Calculated properties

WC-type niobium mononitride (space group P6̄m2) by r²SCAN -> volume of the unit cell 21.64 Å³, number of atoms in the cell 2